Computed values

orthorhombic Hf2Se3S (space group Pmn21, orthorhombic), at 300 K
functional: r2SCAN+rVV10
lattice thermal conductivity (a): 11 W/(m K)
lattice thermal conductivity (b): 9.5 W/(m K)
lattice thermal conductivity (c): 1.6 W/(m K)

CaCO3·H2O (space group P31)
functional: r2SCAN+rVV10 shifted to the HSE06 gap
refractive index at 589 nm (across c): 1.63
refractive index at 589 nm (along c): 1.58

hexagonal Y2NiAs2 (space group P63/mmc, hexagonal), (10-14) surface plane, As-terminated, with Y beneath
functional: r2SCAN
work function: 3.48 eV

GaN/AlxGa1−xN (x = 0.375) heterojunction (substrate: Al0.5625Ga0.4375N(0001))
functional: HSE06 with spin–orbit coupling
remark: this method failed a lab check: barrier for holes
hole barrier from the first layer into the second: 0.344 eV

NiSe2I (space group C2/m)
functional: r2SCAN+rVV10
exfoliation energy: 13.6 meV/Å²
exfoliation energy: 37 meV/atom
layer states at Fermi level: 0.41 per eV per atom
layer work function: 5.31 eV
layer thickness between outermost nuclei: 7.47 Å

tetragonal ZnGa2Te4(100) covered by orthorhombic Sr2Nb2O7(010)
functional: r2SCAN+rVV10
work of separation: 0.18 J/m²
shortest distance across: 3.13 Å
interface dipole: 0.08 eV

hexagonal CeNi2Zn (space group P63/mmc, hexagonal)
functional: r2SCAN
density: 8.72 g/cm³
cohesive energy: 4.01 eV/atom

Zn5TeSe4 (space group I-4), (100) surface
functional: r2SCAN+rVV10
surface energy: 0.65 J/m²

tetragonal Ba4Hf3O10 (space group I4/mmm, tetragonal), interstitial Ba, in the growth that favours it most
functional: r2SCAN with HSE06 band edges
formation energy with Fermi level at valence band top (charge 0): 6.32 eV

monoclinic Hf2Mn3Si (space group C2/m, monoclinic)
functional: r2SCAN
magnetisation: 0.21 T
spin polarisation at Fermi level: -15 %

Sr2TbAlSe5 (space group Cmc21), self-trapped hole
functional: r2SCAN+rVV10
remark: no self-trapped carrier was found
trapping energy: 0.00 eV

Lu5Co3 (space group P4/ncc)
functional: PBEsol, from the Fermi surface
mean plasma frequency: 1.67 eV

Ga2TeS (space group C2/m)
functional: PET-OMAD-S+D3(BJ) (machine-learned potential)
shear modulus (Hill average): 20.25 GPa
Young's modulus (Hill average): 51.16 GPa
Poisson's ratio (Hill average): 0.263

triclinic Cu(NO3)2 (space group P-1, triclinic)
functional: r2SCAN+rVV10
bulk over shear modulus: 1.79
longitudinal sound speed: 4.44 km/s
transverse sound speed: 2.51 km/s
mean sound speed: 2.80 km/s
Debye temperature: 381 K
minimum lattice thermal conductivity: 1.1 W/(m K)

trigonal RbKZn2P2 (space group P-3m1, trigonal)
functional: optB86b-vdW
remark: without LO-TO splitting
highest zone-center phonon: 313 cm⁻¹

tetragonal BaZn2Al6 (space group P4/mmm, tetragonal)
functional: r2SCAN
width of hyperbolic range: 0.00 eV
mean interband ε2 from 800 to 2500 nm: 53